Simulation summary

Task: estimate the r2SCAN+rVV10 result for HfSe2(0001) [P-3m1] on a BN(110) [F-43m] substrate.
Answer: work of separation 0.309 J/m², shortest distance across 3.26 Å and interface dipole 0.113 eV

Task: estimate the DFT-r2SCAN result for CoPTe (P213).
Answer: elastic Debye temperature 488.2 K

Q: What does HSE06+SOC give for hole transport in α-Li3BO3?
A: The Seebeck coefficient at 900 K (doping 1e+18 per cm³) is 812 μV/K, the Seebeck coefficient at 900 K (doping 1e+19 per cm³) is 614 μV/K, the Seebeck coefficient at 900 K (doping 1e+20 per cm³) is 415 μV/K and the Seebeck coefficient at 900 K (doping 1e+21 per cm³) is 218 μV/K.

Task: estimate the r2SCAN+rVV10 result for CdTlKSe2 (C2/m, No. 12).
Answer: hole mass (at 10° from the normal to the ab plane) 0.32 m_e, hole mass (at 10° from a) 0.83 m_e and hole mass (along b) 3.7 m_e

Q: What does DFT-HSE06 give for a S interstitial in BaTeS3 (Pnma, No. 62)?
A: The transition level above valence band (+2/0) is 0.73 eV, the transition level below conduction band (+2/0) is 1.95 eV, the transition level above valence band (0/-2) is 2.13 eV and the transition level below conduction band (0/-2) is 0.55 eV.

Task: estimate the r2SCAN shifted to the HSE06 gap result for ordered Cd0.75Zn0.25S (P-43m, No. 215).
Answer: refractive index at long wavelengths 2.29, electronic permittivity 5.27, refractive index at 589 nm 2.46, onset of direct absorption at 1 per μm 2.35 eV, computed onset above band gap 0.02 eV and onset of direct absorption at 10 per μm 3.52 eV

Q: What does DFT-r2SCAN give for UNH (R-3m, No. 166)?
A: The unscreened plasma energy of free electrons is 1.24 eV, the least unscreened plasma energy over polarisations is 1.14 eV, the lowest plasmon is 16.37 eV, the sunlight absorbed by an opaque piece is 68 %, the daylight through a 10 nm film is 71 % and the width of hyperbolic range is 0.00 eV.

Q: What does DFT-r2SCAN give for Sn2Ag3Ge3P6 (I-43m, No. 217)?
A: The elastic constant (C11) is 102 GPa, the elastic constant (C12) is 54.2 GPa and the elastic constant (C44) is 49.1 GPa.

Task: estimate the HSE06+SOC result for free carriers (electrons) in In2GeS4 (Pnma, No. 62).
Answer: Seebeck coefficient at 300 K (doping 1e+18 per cm³) -335 μV/K, Seebeck coefficient at 300 K (doping 1e+19 per cm³) -153 μV/K and Seebeck coefficient at 300 K (doping 1e+20 per cm³) -43 μV/K

Q: What does DFT-r2SCAN give for Sn2FeY2 (C2/m, No. 12)?
A: The formation energy is -0.56 eV/atom.

Q: What does DFT-HSE06 give for ZnTiNb2O8 (P2)?
A: The computed band gap is 4.14 eV.

Task: estimate the DFT-r2SCAN result for MgRuSn (I4mm).
Answer: elastic constant (C11) 212 GPa, elastic constant (C12) 90.1 GPa, elastic constant (C13) 78.2 GPa, elastic constant (C33) 149 GPa, elastic constant (C44) 109 GPa and elastic constant (C66) 94.4 GPa

Q: What does DFT-HSE06 give for Nb3LaSr3O12 (R3, No. 146)?
A: The computed band gap is 4.73 eV.

Q: What does r2SCAN+rVV10 give for KSrScCl6 (P-31c)?
A: The nearest neighbours (Sc–Cl) is 2.50 Å, the nearest neighbours (Sr–Cl) is 2.88 Å and the nearest neighbours (K–Cl) is 3.09 Å.

Q: What does DFT-r2SCAN give for Sc on the Zr site in non-crystalline ZrO2 (mean of the individual site values) (remark: the same calculation in HSE06 failed its lab check; a learned potential made the glass)?
A: The transition level above valence band (0/-1) is 0.36 eV.

Q: What does DFT-r2SCAN give for Al6N3P2As (Pmm2)?
A: The volume is 12.4 Å³/atom.

Task: estimate the DFT-PBEsol result for HfTa2C3 (Immm, No. 71) (with the lattice vectors of Ta2TiC3).
Answer: electron-phonon coupling constant λ 0.500 and electrons' mean free path at 300 K 8.010 nm

Q: What does r2SCAN+rVV10 with HSE06 band edges give for TiSi(001) [Pnma] on top of Cu2SnS3(010) [Cc] (remark: this method failed a lab check: a barrier's change between two metals on one substrate)?
A: The electron barrier is -0.107 eV and the hole barrier is 0.709 eV.

Task: estimate the DFT-r2SCAN result for Co3Fe (Imma, No. 74).
Answer: unscreened plasma energy of free electrons 7.35 eV, least unscreened plasma energy over polarisations 6.91 eV, lowest plasmon 15.92 eV, plasmonic quality −ε1/ε2 at 633 nm 0.04, sunlight absorbed by an opaque piece 33 % and daylight through a 10 nm film 25 %

Task: estimate the r2SCAN+U result for MnCaO2 (R-3m, No. 166).
Answer: mean electron effective mass 0.38 m_e

Task: estimate the DFT-r2SCAN result for Sn4Cu9Ba (I4/mcm, No. 140).
Answer: mean Bader basin volume (Ba) 25.0 Å³, mean Bader basin volume (Cu) 14.1 Å³ and mean Bader basin volume (Sn) 20.9 Å³

Q: What does DFT-r2SCAN give for L12 TiIr3 (Pm-3m)?
A: The superconducting gap is 0.084 meV, the London penetration depth is 39 nm, the coherence length is 900 nm, the Sommerfeld coefficient with phonon enhancement is 10 mJ/(K² mol of formula units), the states of both spins at Fermi level is 0.74 per eV per atom and the plasma energy is 6.0 eV.

Q: What does r2SCAN+U give for Pd2NiO3 (Pmna, No. 53)?
A: The largest atomic moment is 1.61 μB, the magnetisation is 0.00 T and the lead of parallel spins over the best other order is -19 meV per magnetic atom.

Q: What does DFT-r2SCAN give for AuCu3S2 (R32, No. 155) (+1.5% [0001] uniaxial strain)?
A: The mean electron effective mass is 0.61 m_e.

Task: estimate the DFT-r2SCAN result for Y7Ga2Te2 (Imm2).
Answer: states at Fermi level with spin-orbit coupling 0.47 per eV per atom

Q: What does AM05 give for CuAuLa2 (Pm, No. 6) (remark: doubtful: it includes the strain energy of another functional's geometry)?
A: The formation energy is -0.38 eV/atom.

Task: estimate the AM05 result for Co2LuGe2 (Fmmm, No. 69).
Answer: volume 14.9 Å³/atom

Task: estimate the r2SCAN+U result for V4CaO9 (P4/n, No. 85).
Answer: formation energy -2.66 eV/atom

Q: What does r2SCAN+U+rVV10 give for Mn3F8 (Cc, No. 9)?
A: The mean electron effective mass is 10.00 m_e.

Task: estimate the DFT-r2SCAN result for Sc2C (P-3m1) (at 300 K).
Answer: median speed (heat carriers along the worst direction) 4.4 km/s and median lifetime (heat carriers along the worst direction) 36 ps

Q: What does DFT-HSE06 give for BiGaSr2As (P2_1/m, No. 11)?
A: The computed band gap is 0.00 eV.

Task: estimate the DFT-r2SCAN result for a (110)-oriented ZnSrGe2 surface (Cmcm, No. 63).
Answer: work function 2.83 eV